{"formula": "cubic LuH2", "xc": "GGA-PBE", "conventional cell volume (Z = 4) [Å³]": 126.4}
{"formula": "BiP9", "sg": "P21", "xc": "HSE", "unit cell volume [Å³]": 553.2, "number of formula units Z": 2}
{"formula": "hexagonal MoTi6Sc", "sg": "P-6m2", "xc": "GGA-PBEsol", "unit cell volume [Å³]": 136.1, "number of formula units Z": 1}
{"formula": "trigonal SrBa", "sg": "P-3m1", "xc": "r²SCAN", "cell volume V [Å³]": 245.3, "number of atoms in the cell": 4}
{"formula": "monoclinic Zr2UCa3P6", "sg": "C2/m", "xc": "r²SCAN", "conventional cell volume [Å³]": 530.2, "number of atoms in the cell": 24}
{"formula": "orthorhombic FeMnCuO4", "sg": "Imma", "xc": "r²SCAN", "unit cell volume [Å³]": 296.5, "number of atoms in the cell": 28, "volume per atom [Å³]": 10.59}
{"formula": "tetragonal CdMgO2", "sg": "I-42d", "xc": "PET-OMAD-S (machine-learned potential)", "unit-cell volume [Å³]": 222.0, "number of atoms in the cell": 16, "volume per atom [Å³]": 13.88}
{"formula": "orthorhombic In2PdTe3", "sg": "Immm", "xc": "GGA-PBEsol", "volume of the conventional unit cell (Z = 2) [Å³]": 309.6, "volume per atom [Å³]": 25.80}
{"formula": "monoclinic Ti4HfS10", "sg": "C2/m", "xc": "r2SCAN+rVV10", "unit-cell volume (30 atoms) [Å³]": 598.2, "volume per atom [Å³]": 19.94}
{"formula": "tetragonal ZnAg", "sg": "P4/mmm", "xc": "GGA-PBE", "conventional cell volume (Z = 1) [Å³]": 32.30}
{"formula": "monoclinic CuCaSi2", "sg": "P2_1/m", "xc": "r²SCAN", "unit cell volume (8 atoms) [Å³]": 141.0, "volume per atom [Å³]": 17.62}
{"formula": "tetragonal GaAg2BS4", "sg": "I-4", "xc": "r2SCANh", "cell volume V [Å³]": 299.7, "number of formula units Z": 2, "volume per atom [Å³]": 18.73}
{"formula": "monoclinic Mo2SiGe3", "sg": "C2", "xc": "MACE-MPA-0 (machine-learned potential)", "unit cell volume [Å³]": 179.3, "number of formula units Z": 2, "volume per atom [Å³]": 14.94}
{"formula": "YSc2In2N5", "sg": "Cm", "xc": "r²SCAN", "volume of the conventional unit cell (20 atoms) [Å³]": 251.0}
{"formula": "monoclinic HfSc5N4", "sg": "C2/m", "xc": "GGA-PBEsol", "cell volume (20 atoms) [Å³]": 273.2}
{"formula": "hcp Au", "sg": "P63/mmc", "xc": "r²SCAN", "unit-cell volume [Å³]": 35.21, "number of atoms in the cell": 2}
{"formula": "monoclinic Zn5Cu5Ni2", "sg": "C2/m", "xc": "r²SCAN", "unit cell volume (Z = 2) [Å³]": 288.5}
{"formula": "triclinic InAl3B2N6", "sg": "P1", "xc": "PET-OMat-S (machine-learned potential)", "conventional cell volume [Å³]": 114.2, "number of formula units Z": 1}
{"formula": "tetragonal RhLa2CaSr", "sg": "P4/mmm", "xc": "HSE", "unit cell volume [Å³]": 190.4, "number of atoms in the cell": 5}
{"formula": "orthorhombic Hg3CdTe4", "sg": "Amm2", "xc": "HSE12", "volume of the unit cell [Å³]": 559.7, "number of formula units Z": 2}
{"formula": "cubic InRh2Ti", "sg": "Fm-3m", "xc": "HISS", "cell volume V (Z = 4) [Å³]": 243.1}
{"formula": "cubic SnBaO3", "xc": "SevenNet-l3i5 (machine-learned potential)", "cell volume V [Å³]": 73.43, "number of formula units Z": 1}
{"formula": "rhombohedral Ga2Cr3Mo3", "sg": "R32", "xc": "GGA-PBE", "unit cell volume (hexagonal axes, 24 atoms) [Å³]": 333.3}
{"formula": "orthorhombic Al2Fe3B2", "sg": "Cmmm", "xc": "MACE-MPA-0 (machine-learned potential)", "cell volume V (14 atoms) [Å³]": 134.5}